We ran vdW-DF-C09 on Ir2NbTiCa (#119) and found that its energy of formation is -0.55 eV per atom.